DFT results

r2SCAN+D3(BJ) predicts that HgGaBr4 in P-1 has a cell volume of 374.8 Å³ and a number of formula units Z of 2.
PBE+D3(BJ) gives ordered SnS<sub>1.5</sub>Se<sub>0.5</sub> in Cm, No. 8 a cell volume of 279.3 Å³ and a number of atoms in the cell of 12.
LDA gives B<sub>3</sub>LiN<sub>6</sub>Sr<sub>4</sub> in Im-3m, No. 229 a cell volume (28 atoms) of 389.4 Å³ and a volume per atom of 13.91 Å³.
rigid-ion Morse (force field) gives Mg2ZnO3 in C2/m a cell volume (12 atoms) of 112.4 Å³ and a volume per atom of 9.366 Å³.
SevenNet-l3i5 (machine-learned potential) predicts that lanthanum niobate in P-4m2, No. 115 has a cell volume (6 atoms) of 77.41 Å³ and a volume per atom of 12.90 Å³.
PET-OMat-S (machine-learned potential) gives VPd<sub>7</sub> intermetallic in Fm-3m, No. 225 a cell volume of 481.5 Å³ and a number of atoms in the cell of 32.
r2SCAN+rVV10 predicts that Ag<sub>5</sub>Au<sub>3</sub>Hg<sub>4</sub>P<sub>8</sub> (silver gold mercury phosphide) in P2/m, No. 10 has a cell volume (Z = 1) of 424.2 Å³.
r2SCAN+U gives Bi<sub>7</sub>Cu<sub>16</sub>CrO<sub>32</sub> (bismuth copper chromium oxide) in C2, No. 5 a cell volume (Z = 2) of 1275 Å³.
GAM predicts that La<sub>4</sub>ZrPb<sub>3</sub>O<sub>4</sub> (lanthanum zirconium lead oxide) in I4mm, No. 107 has a cell volume (24 atoms) of 612.9 Å³.
GGA-PBEsol gives niobium pentoxide in Cmmm, No. 65 a cell volume of 192.3 Å³, a number of atoms in the cell of 14 and a volume per atom of 13.74 Å³.
r²SCAN gives Zr8Ga4CN3 in P-3m1 a cell volume (16 atoms) of 261.3 Å³.
PBE+D3(BJ) predicts that As<sub>2</sub>B<sub>3</sub>N<sub>6</sub>Y in P3m1, No. 156 has a cell volume (Z = 1) of 140.5 Å³.
GGA-PBEsol gives Ti<sub>4</sub>Pt<sub>3</sub> intermetallic in P4/mmm, No. 123 a cell volume of 115.3 Å³ and a number of atoms in the cell of 7.
GGA-PBEsol predicts that R8 germanium has a cell volume (hexagonal axes) of 493.8 Å³ and a number of atoms in the cell of 24.
r²SCAN gives Hf<sub>2</sub>NbRu<sub>5</sub>B<sub>2</sub> (hafnium niobium ruthenium boride) in P4/mbm, No. 127 a cell volume of 273.2 Å³ and a number of formula units Z of 2.
HSE gives mercury tungstate in C2/c, No. 15 a cell volume (Z = 4) of 336.0 Å³.
GGA-PBEsol predicts that AsCuSeSn in R3m, No. 160 has a cell volume (hexagonal axes, 12 atoms) of 286.4 Å³ and a volume per atom of 23.86 Å³.
r²SCAN gives V3Te in I-42m a cell volume (Z = 8) of 498.5 Å³.
PET-OMAD-S (machine-learned potential) gives Mg3IrCu in Cmcm a cell volume (20 atoms) of 322.7 Å³.
r²SCAN predicts that C14 zirconium dialuminide in P6<sub>3</sub>/mmc, No. 194 has a cell volume (Z = 4) of 210.6 Å³.
HSE predicts that LuFeSi (lutetium iron silicide) in P-62m, No. 189 (remark: doubtful: the cell isn't fully relaxed) has a cell volume (9 atoms) of 158.5 Å³.
r²SCAN gives Na<sub>2</sub>YBiSe<sub>4</sub> (sodium yttrium bismuth selenide) in P2/m, No. 10 a cell volume (Z = 1) of 210.3 Å³.
GGA-PBE predicts that LuSi2NbO8 in I-4m2 has a cell volume of 267.2 Å³ and a number of formula units Z of 2.
r²SCAN predicts that BiNbSi in P4/nmm, No. 129 has a cell volume of 117.5 Å³, a number of formula units Z of 2 and a volume per atom of 19.58 Å³.
BEEF-vdW gives IrPt₂Rh₃Ru in Cm, #8 a cell volume (Z = 2) of 205.8 Å³.
SevenNet-0 (machine-learned potential) predicts that AsCl<sub>6</sub>Cs<sub>2</sub>Cu in Fm-3m, No. 225 has a cell volume (40 atoms) of 1087 Å³.
r²SCAN gives BaInNbO<sub>6</sub>Sr in F-43m, No. 216 a cell volume (40 atoms) of 560.0 Å³.
r²SCAN gives NaInO2 in R-3m a cell volume (hexagonal axes) of 148.4 Å³ and a number of atoms in the cell of 12.
r2SCAN+rVV10 gives tetrapalladium sulfide in P-42<sub>1</sub>c, No. 114 a cell volume of 146.8 Å³, a number of formula units Z of 2 and a volume per atom of 14.68 Å³.
optB88-vdW gives TiNbMo<sub>2</sub> intermetallic in Fm-3m, No. 225 a cell volume of 261.0 Å³ and a number of formula units Z of 4.
r2SCAN+U+rVV10 predicts that Ni<sub>2</sub>O<sub>12</sub>SbSc<sub>5</sub> in I2<sub>1</sub>2<sub>1</sub>2<sub>1</sub>, No. 24 has a cell volume of 919.2 Å³ and a number of formula units Z of 4.
PET-OMat-S+D3(BJ) (machine-learned potential) gives antimony selenobromide in P3m1, No. 156 a cell volume (3 atoms) of 88.85 Å³.